Computed values

PBE0 predicts that a defect pair of a Ca atom occupying a Hf lattice site and a N atom occupying an O lattice site (Ca_Hf–N_O) in monoclinic HfO2 has an E(3+/2+) - E_VBM of 1.27 eV, an E(2+/1+) - E_VBM of 2.11 eV, an E(1+/0) - E_VBM of 2.42 eV, an E(0/2-) - E_VBM of 2.83 eV and an E(2-/3-) - E_VBM of 2.90 eV.
DFT-PBEsol gives MnZnCr3AlSe8 [R3m, #160] a largest atomic spin magnetic moment of 3.980 μ_B and a mixing energy relative to Mn2Cr3AlSe8 and Zn2Cr3AlSe8 in the R-3m structure of -0.732 meV per atom.
DFT-PBEsol predicts that Ag2AsOF5 [Imm2, #44] (remark: doubtful) has a hole effective mass (harmonic mean over directions) of 8.689 m_0.
DFT (r2SCAN) gives BaPdAlSi2 [I-4m2, #119] a N(EF) of 0.27 per eV per atom.